{"formula": "Pt-Ag-Au compound PtAg2Au", "sg": "P4/mmm", "xc": "PBEsol", "unit-cell volume [Å³]": 64.82, "number of formula units Z": 1, "volume per atom [Å³]": 16.21}
{"formula": "Fe-Ru-Co compound FeRuCo16", "sg": "C2/m", "xc": "MACE-MPA-0 (machine-learned potential)", "volume of the conventional unit cell (Z = 2) [Å³]": 402.8, "volume per atom [Å³]": 11.19}
{"formula": "Pd8TeS", "sg": "P-4", "xc": "PBEsol", "unit-cell volume [Å³]": 155.4, "number of formula units Z": 1}
{"formula": "Cd3HgSeS3", "sg": "Amm2", "xc": "PBEsol", "conventional cell volume [Å³]": 412.9, "number of formula units Z": 2}
{"formula": "K3LuBrCl5", "sg": "P1", "xc": "r²SCAN", "unit cell volume (Z = 1) [Å³]": 325.2}
{"formula": "tetragonal zircon BiVO4", "sg": "I41/amd", "xc": "PET-OMat-S (machine-learned potential)", "unit-cell volume [Å³]": 356.6, "number of atoms in the cell": 24}
{"formula": "barium terbium oxide BaTb2O4", "sg": "Cmcm", "xc": "r²SCAN", "cell volume V [Å³]": 448.6, "number of atoms in the cell": 28}
{"formula": "CsCuCdS2", "sg": "Cmme", "xc": "r²SCAN", "volume of the conventional unit cell (20 atoms) [Å³]": 546.2, "volume per atom [Å³]": 27.31}
{"formula": "copper indium tin oxide CuInSn2O6", "sg": "R3", "xc": "r²SCAN", "unit-cell volume (hexagonal axes, Z = 3) [Å³]": 372.8, "volume per atom [Å³]": 12.43}
{"formula": "BeCd2O3", "sg": "Imm2", "xc": "r²SCAN", "unit cell volume [Å³]": 148.1, "number of atoms in the cell": 12}
{"formula": "gallium nitride GaN", "sg": "R3m", "xc": "MACE-MPA-0 (machine-learned potential)", "cell volume (hexagonal axes, 30 atoms) [Å³]": 350.3, "volume per atom [Å³]": 11.68}
{"formula": "CoNiAl2", "sg": "Cm", "xc": "MACE-MPA-0 (machine-learned potential)", "conventional cell volume [Å³]": 96.38, "number of atoms in the cell": 8}
{"formula": "HfTeS", "sg": "C2/m", "xc": "r2SCAN+rVV10", "unit-cell volume [Å³]": 965.2, "number of atoms in the cell": 36}
{"formula": "Cu4SnGeTe6", "sg": "Cm", "xc": "PBEsol", "unit-cell volume [Å³]": 649.1, "number of formula units Z": 2}
{"formula": "K2SeO4", "sg": "I4/mmm", "xc": "r²SCAN", "unit cell volume (Z = 2) [Å³]": 189.7}
{"formula": "MgSc2Si2O8", "sg": "P-3c1", "xc": "PBE", "unit cell volume [Å³]": 346.4, "number of formula units Z": 2}
{"formula": "Pt2GeSi", "sg": "Pmc21", "xc": "PET-MAD-S 1.6 (machine-learned potential)", "unit-cell volume [Å³]": 126.4, "number of formula units Z": 2}
{"formula": "zirconium tin oxide ZrSn3O8", "sg": "Pmmm", "xc": "r²SCAN", "volume of the unit cell (Z = 1) [Å³]": 147.7}
{"formula": "WZ AlAs", "xc": "rVV10", "volume of the conventional unit cell [Å³]": 95.67, "number of atoms in the cell": 4}
{"formula": "yttrium aluminum nitride Y4AlN5", "sg": "R-3m", "xc": "PBE", "unit cell volume (hexagonal axes) [Å³]": 404.6, "number of formula units Z": 3, "volume per atom [Å³]": 13.49}
{"formula": "ordered SnSe0.75S0.25", "sg": "Pm-3m", "xc": "MACE-MPA-0 (machine-learned potential)", "unit-cell volume (8 atoms) [Å³]": 216.8}
{"formula": "W3Fe", "sg": "Cmmm", "xc": "r²SCAN", "volume of the conventional unit cell (8 atoms) [Å³]": 119.6, "volume per atom [Å³]": 14.95}
{"formula": "tantalum titanium carbide Ta3TiC4", "sg": "Pm-3m", "xc": "PBEsol", "cell volume V [Å³]": 85.88, "number of formula units Z": 1, "volume per atom [Å³]": 10.73}
{"formula": "Hf-Ir-Au-Al compound Hf3IrAu2Al3", "sg": "P-62m", "xc": "r²SCAN", "cell volume [Å³]": 159.7, "number of atoms in the cell": 9}